Simulation summary

Q: What does r2SCAN+rVV10 give for ThNTe<sub>3</sub> [#129]?
A: The ρ is 7.25 g/cm³, the energy above the lowest-energy combination of other phases is 117 meV/atom, the cohesive energy (E<sub>coh</sub>) is 4.67 eV/atom and the electronic density of states at the Fermi level N(E<sub>F</sub>) is 0.28 per eV per atom.

Task: estimate the r2SCAN meta-GGA result for B-Ta<sub>2</sub>O<sub>5</sub>.
Answer: ρ 8.75 g/cm³, energy above the lowest-energy combination of other phases -112 meV/atom and cohesive energy (E<sub>coh</sub>) 7.39 eV/atom
As measured, Ta2O5 (phase not stated) has a density of 8.02 g/cm³. As measured, Ta2O5 (rhombic) has a cohesive energy of 7.1745 eV per atom (0 K).

Q: What does r2SCAN+rVV10 give for a-Sn<sub>0.55</sub>Zn<sub>0.45</sub>O<sub>1.55</sub> (remark: a learned potential made the glass)?
A: The mass density is 6.34 g/cm³.

Q: What does r2SCAN+rVV10 give for a-Al<sub>0.8</sub>B<sub>0.2</sub>O<sub>x</sub>N<sub>y</sub> (N/(N+O) = 0.13) (remark: a learned potential made the glass)?
A: The mass density is 2.991 g/cm³, the elastic modulus (E) is 153.320 GPa, the mean cation coordination number is 4.220, the bond length (mean) is 1.757 Å and the per-atom formation energy is -2.815 eV/atom.

Q: What does r2SCAN meta-GGA give for Sr<sub>2</sub>PbO<sub>4</sub> [#55]?
A: The ρ is 6.75 g/cm³, the energy above the lowest-energy combination of other phases is -41 meV/atom and the cohesive energy (E<sub>coh</sub>) is 4.81 eV/atom.

Q: What does r2SCAN meta-GGA give for Pr<sub>2</sub>C<sub>2</sub>Te [#15]?
A: The ρ is 6.22 g/cm³, the energy above the lowest-energy combination of other phases is -63 meV/atom and the electronic density of states at the Fermi level N(E<sub>F</sub>) is 0.24 per eV per atom.

Q: What does r2SCAN meta-GGA give for AgSbSe<sub>2</sub>F<sub>6</sub> [#15]?
A: The ρ is 4.57 g/cm³.

Q: What does r2SCAN meta-GGA give for pyrochlore TlTaO<sub>3</sub>?
A: The ρ is 9.464 g/cm³, the average distance from each atom to its closest neighbor is 2.149 Å, the length of lattice vector a is 10.68 Å and the mean Tl-site bond distance (CN = 6) is 2.767 Å.
Measurements on it find a = 10.66 Å (X-ray diffraction).

Task: estimate the r2SCAN meta-GGA result for CdS [#156].
Answer: ρ 4.724 g/cm³, average distance from each atom to its closest neighbor 2.545 Å, length of lattice vector a 4.159 Å, unit-cell parameter c 47.47 Å and mean Cd-site bond distance (CN = 4) 2.545 Å
Experiment gives CdS (hexagonal, P63mc) a density of 4.8 g/cm³.

Q: What does r2SCAN meta-GGA give for Cu2GaAlTe2S2 [C2]?
A: The ρ is 4.97 g/cm³, the energy above the lowest-energy combination of other phases is 113 meV/atom and the cohesive energy (E<sub>coh</sub>) is 3.63 eV/atom.

Q: What does r2SCAN+rVV10 give for amorphous Ti58Nb23Bi14Si5 oxide (remark: a learned potential made the glass)?
A: The mass density is 4.86 g/cm³.

Q: What does r2SCAN meta-GGA give for ZnSBr2 [P2]?
A: The ρ is 3.14 g/cm³, the energy above the lowest-energy combination of other phases is 12 meV/atom and the cohesive energy (E<sub>coh</sub>) is 2.53 eV/atom.